Calculated properties

[DFT (r2SCAN)] TiFeRhGa (space group F-43m): E_hull = 24 meV/atom, cohesive energy of the solid = 5.00 eV atom⁻¹, electronic density of states at the Fermi level N(EF) = 0.05 per eV per atom, bare Sommerfeld coefficient = 0.48 mJ/(mol K²), ρ = 8.74 g/cm^3
[DFT (r2SCAN)] Li₂PdGa (space group F-43m, No. 216): E_hull = 0.0 meV/atom, cohesive energy of the solid = 3.06 eV atom⁻¹, electronic density of states at the Fermi level N(EF) = 0.34 per eV per atom, bare Sommerfeld coefficient = 3.24 mJ/(mol K²), ρ = 5.71 g/cm^3
[DFT (r2SCAN)] CaPd₅In₂ (space group Immm, No. 71): E_hull = 87 meV/atom, cohesive energy of the solid = 3.98 eV atom⁻¹, electronic density of states at the Fermi level N(EF) = 0.34 per eV per atom, bare Sommerfeld coefficient = 6.32 mJ/(mol K²), ρ = 8.77 g/cm^3
[DFT (r2SCAN)] Ca₂Au₅Sn (space group I4mm, No. 107): E_hull = 120 meV/atom, cohesive energy of the solid = 3.58 eV atom⁻¹, electronic density of states at the Fermi level N(EF) = 0.38 per eV per atom, bare Sommerfeld coefficient = 7.20 mJ/(mol K²), ρ = 10.89 g/cm^3, SOC-corrected formation energy = -0.503 eV atom⁻¹
[DFT (r2SCAN)] Ca₃ScAl₈ (space group P3m1, No. 156): E_hull = 42 meV/atom, cohesive energy of the solid = 3.61 eV atom⁻¹, electronic density of states at the Fermi level N(EF) = 0.48 per eV per atom, bare Sommerfeld coefficient = 13.6 mJ/(mol K²), ρ = 2.59 g/cm^3
[DFT (r2SCAN)] Pt₅Ge (space group C2/m, No. 12): E_hull = 16 meV/atom, cohesive energy of the solid = 5.58 eV atom⁻¹, electronic density of states at the Fermi level N(EF) = 0.67 per eV per atom, bare Sommerfeld coefficient = 9.42 mJ/(mol K²), ρ = 18.93 g/cm^3, SOC-corrected formation energy = -0.172 eV atom⁻¹
[DFT (r2SCAN)] ZrCrCo (space group Amm2, No. 38): E_hull = 178 meV/atom, cohesive energy of the solid = 4.67 eV atom⁻¹, electronic density of states at the Fermi level N(EF) = 0.81 per eV per atom, bare Sommerfeld coefficient = 5.73 mJ/(mol K²), ρ = 7.37 g/cm^3
[DFT (r2SCAN)] MgPd₅Zn₆ (space group Immm, No. 71): E_hull = 32 meV/atom, cohesive energy of the solid = 3.10 eV atom⁻¹, electronic density of states at the Fermi level N(EF) = 0.35 per eV per atom, bare Sommerfeld coefficient = 10.1 mJ/(mol K²), ρ = 9.16 g/cm^3
[DFT (r2SCAN)] Sc₂FeGeSi (space group C2/m, No. 12): E_hull = 12 meV/atom, cohesive energy of the solid = 4.99 eV atom⁻¹, electronic density of states at the Fermi level N(EF) = 0.43 per eV per atom, bare Sommerfeld coefficient = 5.05 mJ/(mol K²), ρ = 4.86 g/cm^3
[DFT (r2SCAN)] NbFe4P2 (space group P42/mnm): E_hull = 73 meV/atom, cohesive energy of the solid = 4.97 eV atom⁻¹, electronic density of states at the Fermi level N(EF) = 0.56 per eV per atom, bare Sommerfeld coefficient = 9.17 mJ/(mol K²), ρ = 7.40 g/cm^3
[DFT (r2SCAN)] YPd₆In (space group P4/mmm, No. 123): E_hull = 14 meV/atom, cohesive energy of the solid = 4.57 eV atom⁻¹, electronic density of states at the Fermi level N(EF) = 0.64 per eV per atom, bare Sommerfeld coefficient = 12.00 mJ/(mol K²), ρ = 10.53 g/cm^3
[DFT (r2SCAN)] Pd₉Cu₂Te (space group P4/mmm, No. 123): E_hull = 50 meV/atom, cohesive energy of the solid = 4.01 eV atom⁻¹, electronic density of states at the Fermi level N(EF) = 1.00 per eV per atom, bare Sommerfeld coefficient = 28.2 mJ/(mol K²), ρ = 11.2 g/cm^3, SOC-corrected formation energy = -0.091 eV atom⁻¹
[DFT (r2SCAN)] BaSrCa (space group Fmm2, No. 42): E_hull = 26 meV/atom, cohesive energy of the solid = 1.96 eV atom⁻¹, electronic density of states at the Fermi level N(EF) = 1.20 per eV per atom, bare Sommerfeld coefficient = 8.52 mJ/(mol K²), ρ = 2.64 g/cm^3
[DFT (r2SCAN)] Mn₂Pd₃Pt₃ (space group Pmmm, No. 47): E_hull = 0.0 meV/atom, cohesive energy of the solid = 4.92 eV atom⁻¹, electronic density of states at the Fermi level N(EF) = 0.84 per eV per atom, bare Sommerfeld coefficient = 15.84 mJ/(mol K²), ρ = 14.16 g/cm^3, SOC-corrected formation energy = -0.430 eV atom⁻¹
[DFT (r2SCAN)] NiZn₄ (space group I4/m, No. 87): E_hull = 49 meV/atom, cohesive energy of the solid = 2.25 eV atom⁻¹, electronic density of states at the Fermi level N(EF) = 0.23 per eV per atom, bare Sommerfeld coefficient = 2.65 mJ/(mol K²), ρ = 8.28 g/cm^3
[DFT (r2SCAN)] V₅W₄Zn (space group P4/mmm, No. 123): E_hull = 34 meV/atom, cohesive energy of the solid = 5.72 eV atom⁻¹, electronic density of states at the Fermi level N(EF) = 0.72 per eV per atom, bare Sommerfeld coefficient = 17.1 mJ/(mol K²), ρ = 12.24 g/cm^3, SOC-corrected formation energy = -0.043 eV atom⁻¹
[DFT (r2SCAN)] Ca₂YCu₂ (space group P4/mbm, No. 127): E_hull = 92 meV/atom, cohesive energy of the solid = 3.27 eV atom⁻¹, electronic density of states at the Fermi level N(EF) = 0.60 per eV per atom, bare Sommerfeld coefficient = 7.10 mJ/(mol K²), ρ = 3.93 g/cm^3
[DFT (r2SCAN)] SrZn₂Al₄ (space group Cmmm, No. 65): E_hull = 43 meV/atom, cohesive energy of the solid = 2.93 eV atom⁻¹, electronic density of states at the Fermi level N(EF) = 0.29 per eV per atom, bare Sommerfeld coefficient = 4.83 mJ/(mol K²), ρ = 4.04 g/cm^3
[DFT (r2SCAN)] CuNi₃S₈ (space group R-3, No. 148): E_hull = 5 meV/atom, cohesive energy of the solid = 3.82 eV atom⁻¹, electronic density of states at the Fermi level N(EF) = 0.18 per eV per atom, bare Sommerfeld coefficient = 5.0 mJ/(mol K²), ρ = 4.44 g/cm^3
[DFT (r2SCAN)] K₂NaCdF₆ (space group P2₁/c, No. 14): E_hull = 11 meV/atom, cohesive energy of the solid = 3.46 eV atom⁻¹, electronic density of states at the Fermi level N(EF) = 0.72 per eV per atom, bare Sommerfeld coefficient = 16.9 mJ/(mol K²), ρ = 3.47 g/cm^3
[DFT (r2SCAN)] GdPd2Ge2 (space group I4/mmm): E_hull = 0.0 meV/atom, cohesive energy of the solid = 4.82 eV atom⁻¹, electronic density of states at the Fermi level N(EF) = 0.47 per eV per atom, bare Sommerfeld coefficient = 5.60 mJ/(mol K²), ρ = 9.31 g/cm^3
[DFT (r2SCAN)] Sr2Rh4ZnSb3 (space group P-4m2): E_hull = 2 meV/atom, cohesive energy of the solid = 4.19 eV atom⁻¹, electronic density of states at the Fermi level N(EF) = 0.66 per eV per atom, bare Sommerfeld coefficient = 15.5 mJ/(mol K²), ρ = 7.99 g/cm^3, SOC-corrected formation energy = -0.743 eV atom⁻¹
[DFT (r2SCAN)] Sr₂NiPt₃Sb₄ (space group P-4m2, No. 115): E_hull = 42 meV/atom, cohesive energy of the solid = 4.32 eV atom⁻¹, electronic density of states at the Fermi level N(EF) = 0.55 per eV per atom, bare Sommerfeld coefficient = 12.9 mJ/(mol K²), ρ = 9.48 g/cm^3, SOC-corrected formation energy = -0.751 eV atom⁻¹
[DFT (r2SCAN)] ScNbB₄ (space group P6/mmm, No. 191): E_hull = 28 meV/atom, cohesive energy of the solid = 6.81 eV atom⁻¹, electronic density of states at the Fermi level N(EF) = 0.15 per eV per atom, bare Sommerfeld coefficient = 2.10 mJ/(mol K²), ρ = 5.27 g/cm^3
[DFT (r2SCAN)] Ti₆AuZn₅ (space group Cmmm, No. 65): E_hull = 18 meV/atom, cohesive energy of the solid = 3.54 eV atom⁻¹, electronic density of states at the Fermi level N(EF) = 0.49 per eV per atom, bare Sommerfeld coefficient = 13.9 mJ/(mol K²), ρ = 7.19 g/cm^3, SOC-corrected formation energy = -0.309 eV atom⁻¹
[DFT (r2SCAN)] Sc2MgIr4In (space group P4/mmm): E_hull = 1 meV/atom, cohesive energy of the solid = 5.84 eV atom⁻¹, electronic density of states at the Fermi level N(EF) = 0.32 per eV per atom, bare Sommerfeld coefficient = 5.92 mJ/(mol K²), ρ = 12.86 g/cm^3, SOC-corrected formation energy = -0.732 eV atom⁻¹
[DFT (r2SCAN)] AgSeF₆ (space group Fm-3m, No. 225): E_hull = 74 meV/atom, cohesive energy of the solid = 2.89 eV atom⁻¹, electronic density of states at the Fermi level N(EF) = 0.16 per eV per atom, bare Sommerfeld coefficient = 2.96 mJ/(mol K²), ρ = 3.51 g/cm^3
[DFT (r2SCAN)] Ni₃SnSb₅ (space group P2/m, No. 10): E_hull = 5 meV/atom, cohesive energy of the solid = 3.51 eV atom⁻¹, electronic density of states at the Fermi level N(EF) = 0.36 per eV per atom, bare Sommerfeld coefficient = 7.65 mJ/(mol K²), ρ = 7.93 g/cm^3, SOC-corrected formation energy = -0.180 eV atom⁻¹
[DFT (r2SCAN)] Cu₂ZnSi (space group R3m, No. 160): E_hull = 118 meV/atom, cohesive energy of the solid = 3.45 eV atom⁻¹, electronic density of states at the Fermi level N(EF) = 0.23 per eV per atom, bare Sommerfeld coefficient = 2.16 mJ/(mol K²), ρ = 7.35 g/cm^3
[DFT (r2SCAN)] MgV2Ir3 (space group P4/mmm): E_hull = 22 meV/atom, cohesive energy of the solid = 5.95 eV atom⁻¹, electronic density of states at the Fermi level N(EF) = 0.56 per eV per atom, bare Sommerfeld coefficient = 7.92 mJ/(mol K²), ρ = 13.7 g/cm^3, SOC-corrected formation energy = -0.539 eV atom⁻¹
[DFT (r2SCAN)] Pd₂PtGe (space group P4/mmm, No. 123): E_hull = 82 meV/atom, cohesive energy of the solid = 4.76 eV atom⁻¹, electronic density of states at the Fermi level N(EF) = 0.25 per eV per atom, bare Sommerfeld coefficient = 2.40 mJ/(mol K²), ρ = 13.39 g/cm^3, SOC-corrected formation energy = -0.310 eV atom⁻¹
[r²SCAN+rVV10] Nb₃WSe₈ (space group Cm, No. 8): E_hull = 9 meV/atom, cohesive energy of the solid = 5.10 eV atom⁻¹, electronic density of states at the Fermi level N(EF) = 0.20 per eV per atom, bare Sommerfeld coefficient = 5.8 mJ/(mol K²), ρ = 6.93 g/cm^3, SOC-corrected formation energy = -0.897 eV atom⁻¹